{"formula": "Co6RhPt", "sg": "Fm-3m", "xc": "r²SCAN", "max. atomic moment [μB]": 2.13, "saturation magnetization [T]": 1.61, "absolute spin polarisation at the Fermi level [%]": 61, "energy of the lowest non-ferromagnetic order relative to the ferromagnetic state [meV per magnetic atom]": 156.2}
{"formula": "Cr5B3 (chromium boride)", "sg": "I4/mcm, tetragonal", "xc": "r²SCAN", "bulk modulus B [GPa]": 311}
{"formula": "MgAl2Se4 (magnesium aluminum selenide)", "sg": "R-3m, rhombohedral", "case": "Se self-interstitial", "xc": "r²SCAN+rVV10 with HSE06 band edges", "remark": "further charges may be stable", "(0/1−) CTL above the VBM [eV]": 1.52, "(0/1−) CTL below the CBM [eV]": 0.56, "(1−/2−) CTL above the VBM [eV]": 1.54, "(1−/2−) CTL below the CBM [eV]": 0.54}
{"formula": "Rb2Na2HfS4 (rubidium sodium hafnium sulfide)", "sg": "C222, orthorhombic", "xc": "HSE", "crystal density [g/cm³]": 2.871, "mean nearest-neighbour distance [angstrom]": 2.726, "cell parameter a [angstrom]": 6.585, "lattice constant b [angstrom]": 13.88, "length of lattice vector c [angstrom]": 6.629, "average distance from the Na site to its 4 nearest neighbors [angstrom]": 2.765}